Q: What does r2SCAN with HSE06 band edges give for a Mo vacancy defect in scheelite-type strontium molybdate(VI) (space group No. 88)?
A: The unpaired electrons (charge -6) is 0.00.

Task: estimate the r2SCAN with HSE06 band edges result for a Na vacancy defect in Na2Ge3P3 (space group No. 12) (4i site at (0.17, 0, 0.36)) (remark: further charges may be stable).
Answer: unpaired electrons (charge 0) 1 and unpaired electrons (charge -1) 0.00

Q: What does r2SCAN with HSE06 band edges give for a substitutional N impurity at the S site in Be2TeS (space group No. 122) (remark: further charges may be stable)?
A: The unpaired electrons (charge 0) is 1 and the unpaired electrons (charge -1) is 0.00.

Task: estimate the r2SCAN+rVV10 with HSE06 band edges result for a Sb vacancy defect in InGa2Sb3 (space group No. 9) (site at 0.37 0.41 0.11, multiplicity 4, Wyckoff letter a).
Answer: unpaired electrons (charge -1) 0.00, unpaired electrons (charge -2) 1 and unpaired electrons (charge -3) 0.00

Q: What does r2SCAN with HSE06 band edges give for a N vacancy defect in cubic boron nitride (remark: further charges may be stable)?
A: The unpaired electrons (charge +3) is 0.00, the unpaired electrons (charge +2) is 1, the unpaired electrons (charge +1) is 0.00 and the unpaired electrons (charge -3) is 0.00.

Q: What does r2SCAN with HSE06 band edges give for S on As's site in BeAs2 (space group C2/c) (site 8f at 0.17 0.06 0.93)?
A: The unpaired electrons (charge +1) is 0.00 and the unpaired electrons (charge 0) is 1.

Task: estimate the r2SCAN with HSE06 band edges result for a Se vacancy defect in Zr2N2Se (space group No. 194) (remark: further charges may be stable).
Answer: unpaired electrons (charge +2) 0.00 and unpaired electrons (charge +1) 1